- LaSi on Si(001), with segregated Bi: r2SCAN with HSE06 band edges (remark: this method failed its lab check) Schottky barrier height for electrons 0.24 eV, Schottky barrier height for holes 0.88 eV
- monoclinic NaOCN [No. 8]: HSE06 computed smallest valence-to-conduction band separation at the same k-point 6.27 eV
- rhombohedral YTi2Rh4Al [No. 166]: r²SCAN ε_2 at 0.5 eV excluding the intraband (Drude) term 37, ε_2 at 0.75 eV excluding the intraband (Drude) term 37, ε_2 at 1 eV excluding the intraband (Drude) term 35, ε_2 at 1.25 eV excluding the intraband (Drude) term 26, ε_2 at 1.5 eV excluding the intraband (Drude) term 26, ε_2 at 2 eV excluding the intraband (Drude) term 19
- CaLa2Cr2Ti2O12 [C2]: HSE06 max. abs. magnetic moment per Cr atom (within atomic spheres) 1.64 μB
- hexagonal La2Pd6As3 [No. 189]: r²SCAN 400–700 nm absorption cross section per volume of a sphere in water in the small-particle limit 18 μm²/μm³, 700–1350 nm absorption cross section per volume of a sphere in water in the small-particle limit 5.6 μm²/μm³
- LaTiGe [P4/nmm], (100) surface, 4.1 Å film: GGA-PBEsol net spin moment 0.37 μ_B/atom
- C6H18N2O10Te2V2 [P21/c]: r2SCAN+SOC valence-band spin splitting Δ_v 0.00 meV, linear-in-k valence-band spin-splitting parameter 0.00 eV Å, spin-splitting energy ΔE (CB) 0.00 meV, conduction-band spin-splitting constant α 0.00 eV Å
- tetragonal Nb2PtGa [No. 123]: r²SCAN ε_2 at 0.5 eV excluding the intraband (Drude) term 106, ε_2 at 0.75 eV excluding the intraband (Drude) term 75, ε_2 at 1 eV excluding the intraband (Drude) term 41, ε_2 at 1.25 eV excluding the intraband (Drude) term 28, ε_2 at 1.5 eV excluding the intraband (Drude) term 27, ε_2 at 2 eV excluding the intraband (Drude) term 21
- hexagonal ScTi2W2MoC6 [No. 194]: r²SCAN heat of formation -0.56 eV atom⁻¹
- MgCu4P2 [P42/mnm]: MACE-MPA-0 (machine-learned potential) atomic volume 13.8 Å^3/atom
- ZnPb3O4 [Amm2]: r²SCAN (remark: doubtful: two programs disagree under PBEsol) atomic volume 19.4 Å^3/atom
- hexagonal Sc3Ru3Ge2P [No. 189]: r²SCAN elastic stiffness C11 302 GPa, elastic stiffness C12 102 GPa, elastic stiffness C13 107 GPa, elastic stiffness C33 249 GPa, elastic stiffness C44 115 GPa